First-principles data

At the r²SCAN level, CsAlF$_{4}$ (cesium tetrafluoroaluminate) (space group P-62m) shows a vibrational free energy at 50 K of 55 meV per atom, a vibrational free energy at 100 K of 52 meV per atom, a vibrational free energy at 200 K of 37 meV per atom, a vibrational free energy at 298 K of 15 meV per atom, a vibrational free energy at 600 K of -92 meV per atom and a vibrational free energy at 1000 K of -290 meV per atom. At the r2SCAN+rVV10 level, Ag$_{2}$MgSnTe$_{4}$ (space group I-42m) shows a vibrational free energy at 50 K of 19 meV per atom, a vibrational free energy at 100 K of 11 meV per atom, a vibrational free energy at 200 K of -20 meV per atom, a vibrational free energy at 298 K of -63 meV per atom, a vibrational free energy at 600 K of -236 meV per atom and a vibrational free energy at 1000 K of -527 meV per atom. According to r²SCAN, white tin (tin) has a vibrational free energy at 50 K of 14 meV per atom, a vibrational free energy at 100 K of 4 meV per atom, a vibrational free energy at 200 K of -30 meV per atom, a vibrational free energy at 298 K of -76 meV per atom, a vibrational free energy at 600 K of -263 meV per atom and a vibrational free energy at 1000 K of -570 meV per atom. At the r²SCAN level, CaAl$_{2}$Se$_{2}$S$_{2}$ (space group Cccm) shows a vibrational free energy at 50 K of 41 meV per atom, a vibrational free energy at 100 K of 37 meV per atom, a vibrational free energy at 200 K of 21 meV per atom, a vibrational free energy at 298 K of -5 meV per atom, a vibrational free energy at 600 K of -126 meV per atom and a vibrational free energy at 1000 K of -345 meV per atom.